Simulation summary

Calculations on monoclinic YAgSe<sub>2</sub> (No. 12) ((010) in-plane biaxial strain of +1%) with PBEsol yield a calculated smallest direct gap of 1.582 eV.
With r2SCAN, we obtain for orthorhombic SrF<sub>3</sub> (No. 63) an energy above hull of 59 meV/atom, a cohesive energy of 4.24 eV/atom and a density of 4.18 g/cm³.
Calculations on tetragonal Sc<sub>2</sub>Mg<sub>2</sub>CuAuZn<sub>2</sub> (No. 115) with r2SCAN yield a colour CIELAB (L*) of 72, a colour CIELAB (a*) of 8, a colour CIELAB (b*) of 11 and a colour CIELAB (C*) of 13.
With r2SCAN, we obtain for Y2Pt4Al3Ge (P-4m2) a width of hyperbolic range of 0.00 eV and a mean interband ε2 from 800 to 2500 nm of 46.
Calculations on Sc2CoPt9 (P4/mmm) with r2SCAN with spin–orbit coupling yield an orbital moments (spins along c, Sc) of 0.000 μB and an orbital moments (spins along a, Sc) of 0.002 μB.
With r2SCAN+rVV10, we obtain for P6/mmm YSi2(10-11) on P63mc AlN(11-20) a shortest distance across of 1.82 Å and an interface dipole of 0.516 eV.
With RPA@r2SCAN, we obtain for cubic Ca<sub>2</sub>PtPd (No. 225) an energy of formation of -0.74 eV/atom.
Calculations on rhombohedral Ba<sub>2</sub>PtGa (No. 160) with PET-OMAD-S (machine-learned potential) yield an energy of formation of -0.61 eV/atom.
With r2SCAN, we obtain for tetragonal YZnAsO (No. 129) (at 600 kelvin) a frequency below which heat is carried (50%) of 72 cm-1 and a frequency below which heat is carried (90%) of 423 cm-1.
With r2SCAN, we obtain for monoclinic Zr<sub>2</sub>SeS<sub>2</sub> (No. 15) an energy of formation of -1.74 eV/atom.
Calculations on orthorhombic LiTl<sub>2</sub>AgSe<sub>2</sub> (No. 72) with HSE06 yield a calculated band gap of 1.21 eV.
Calculations on rhombohedral Sc<sub>2</sub>AsTe (No. 166) with r2SCAN yield a volume of 22.9 Å³/atom.